DFT results

Q: What does HISS give for TiAu4 [#87]?
A: The cell volume V (10 atoms) is 167.9 Å³.

Task: estimate the PBEsol result for V3Ir2 [#123].
Answer: conventional cell volume (10 atoms) 133.2 Å³

Q: What does SevenNet-l3i5 (machine-learned potential) give for LaCoAs [I41md]?
A: The volume of the conventional unit cell is 248.2 Å³ and the number of atoms in the cell is 12.

Q: What does r2SCAN give for Cr4AlB6 MAB phase?
A: The unit cell volume (22 atoms) is 186.8 Å³ and the volume per atom is 8.490 Å³.

Q: What does PBEsol give for Ca2F3Cl [#160]?
A: The volume of the unit cell (hexagonal axes, 18 atoms) is 297.4 Å³.

Q: What does MACE-MPA-0 (machine-learned potential) give for MgCd2O3 [#36]?
A: The cell volume V is 366.2 Å³, the number of formula units Z is 4 and the volume per atom is 15.26 Å³.

Task: estimate the HSE06 result for Tl2ZnF4 [I4/mmm].
Answer: volume of the conventional unit cell (14 atoms) 246.1 Å³

Q: What does LDA give for AlGaTe3 [#9]?
A: The volume of the conventional unit cell (20 atoms) is 596.6 Å³.

Task: estimate the HSE06+D3 result for In2SiS [#122].
Answer: volume of the unit cell (16 atoms) 418.1 Å³

Q: What does r2SCAN give for SrAuIn5 [#123]?
A: The unit cell volume is 182.3 Å³ and the number of atoms in the cell is 7.

Q: What does PBE give for YInN2 [P4/mmm]?
A: The cell volume is 56.61 Å³ and the number of atoms in the cell is 4.

Task: estimate the r2SCAN result for Ni6CuAl3 [#11].
Answer: unit cell volume 225.4 Å³, number of formula units Z 2 and volume per atom 11.27 Å³

Task: estimate the MACE-MPA-0+D3(BJ) (machine-learned potential) result for Cs2Rb2KNa3S4 [Fmm2].
Answer: unit-cell volume (48 atoms) 1425 Å³

Task: estimate the SevenNet-l3i5 (machine-learned potential) result for Mn3CoPtNi [P4mm].
Answer: volume of the unit cell (Z = 1) 78.97 Å³

Q: What does PET-OMat-S (machine-learned potential) give for La2FeAlO6 [P4/mmm]?
A: The cell volume (10 atoms) is 113.2 Å³ and the volume per atom is 11.32 Å³.

Task: estimate the PBEsol+U result for TiSnO4 [#119].
Answer: volume of the conventional unit cell 154.4 Å³ and number of atoms in the cell 12

Q: What does PBEsol give for Cd2OTe [#122]?
A: The unit cell volume (Z = 4) is 375.2 Å³.

Task: estimate the rev-vdW-DF2 result for Sc2Zn2O5 [P-3m1].
Answer: unit cell volume (9 atoms) 103.9 Å³ and volume per atom 11.55 Å³

Task: estimate the r2SCAN result for Ca3Cu2O4F2 [I4/mmm].
Answer: unit cell volume 269.9 Å³, number of atoms in the cell 22 and volume per atom 12.27 Å³

Task: estimate the HSE06+D3(BJ) result for TiHfZrTaSe8 [P2/m].
Answer: unit cell volume (12 atoms) 262.5 Å³

Task: estimate the r2SCAN result for AgZn2GaO4 [Fmm2].
Answer: cell volume V 405.0 Å³, number of atoms in the cell 32 and volume per atom 12.65 Å³

Task: estimate the r2SCAN result for Mg2La [#227].
Answer: unit cell volume (24 atoms) 679.4 Å³

Task: estimate the LAK result for CsPbAs [#160].
Answer: unit cell volume (hexagonal axes) 364.9 Å³, number of atoms in the cell 9 and volume per atom 40.55 Å³

Task: estimate the r²SCAN+rVV10 result for CsHf4N5 [#166].
Answer: unit cell volume (hexagonal axes, Z = 3) 408.9 Å³ and volume per atom 13.63 Å³

Q: What does r²SCAN0 give for α-WB?
A: The conventional cell volume is 163.0 Å³ and the number of formula units Z is 8.

Q: What does PBEsol give for Pb3ZrTi2O9 [#25]?
A: The unit cell volume is 199.8 Å³ and the number of formula units Z is 1.

Q: What does MS-B86bl give for Zr2AgAl [#47]?
A: The conventional cell volume is 77.97 Å³, the number of atoms in the cell is 4 and the volume per atom is 19.49 Å³.

Task: estimate the PBEsol result for Zr6B2CS3 [#12].
Answer: cell volume 375.4 Å³ and number of atoms in the cell 24

Q: What does PBEsol give for MnCo4Al5 [#123]?
A: The unit cell volume is 114.9 Å³ and the number of formula units Z is 1.

Q: What does r²SCAN+rVV10 give for La2PtSe [#166]?
A: The unit cell volume (hexagonal axes) is 338.4 Å³ and the number of atoms in the cell is 12.

Task: estimate the Stillinger-Weber (force field) result for Cd2ZnSSe2 [#36].
Answer: cell volume V (Z = 4) 598.6 Å³

Q: What does PBEsol give for Mg3Au2In3Ge [#8]?
A: The unit-cell volume (18 atoms) is 384.1 Å³.